First-principles data

compound; symmetry; theory; remark; result
orthorhombic Sr₂PdSn₆; Cmce, orthorhombic; r2SCAN; -; "unit cell volume (72 atoms) 2056 Å³; volume per atom 28.55 Å³"
monoclinic TaNb₃PN₃; Pm, monoclinic; PBEsol; -; "unit cell volume 94.95 Å³; number of atoms in the cell 8"
triclinic SrW₂O₆; P1, triclinic; r2SCAN+U; -; "unit cell volume 473.4 Å³; number of formula units Z 4; volume per atom 13.15 Å³"
tetragonal ordered LiTa₀.₅Nb₀.₅S₃; P4/m, tetragonal; SevenNet-l3i5 (machine-learned potential); -; unit cell volume (10 atoms) 206.1 Å³
tetragonal BaTiO₃; P4mm, tetragonal; CHGNet 0.3.0+D3(BJ) (machine-learned potential); -; unit cell volume (Z = 1) 65.55 Å³
hexagonal ZrN; P6₃/mmc, hexagonal; r2SCAN-L; -; unit cell volume (8 atoms) 98.59 Å³
cubic MgZr₃CN₃; Pm-3m, cubic; r2SCAN; -; "unit cell volume 95.76 Å³; number of formula units Z 1; volume per atom 11.97 Å³"
orthorhombic CuS; Cmcm, orthorhombic; r2SCAN+rVV10; -; unit cell volume (24 atoms) 396.0 Å³
hexagonal Ti₇In₂B₁₂; P-6m2, hexagonal; r2SCAN; -; unit cell volume (21 atoms) 215.2 Å³
Ni4B3; C2/c; r2SCAN; -; "unit cell volume 233.5 Å³; number of formula units Z 4"
tetragonal Mg₂HgZn₂Se₅; I-4m2, tetragonal; HSE06; -; "unit cell volume 513.0 Å³; number of formula units Z 2; volume per atom 25.65 Å³"
trigonal Zr₄TiVN₆; P3m1, trigonal; r2SCAN; -; unit cell volume (Z = 1) 132.8 Å³
tetragonal RuPtAgAl; P4₂/mmc, tetragonal; PET-OMat-S (machine-learned potential); -; unit cell volume (8 atoms) 121.3 Å³
TiAu5; P-62m; HSE06; -; unit cell volume (6 atoms) 102.6 Å³
rhombohedral ordered AlP₀.₈As₀.₂; R-3m, rhombohedral; MACE-MPA-0 (machine-learned potential); -; "unit cell volume (hexagonal axes) 498.8 Å³; number of atoms in the cell 30"
tetragonal Bi₂IrCoO₆; P4mm, tetragonal; MACE-MPA-0 (machine-learned potential); doubtful: it relaxed to a cell whose proportions differ from the given one's by over 8%; "unit cell volume 140.6 Å³; number of formula units Z 1"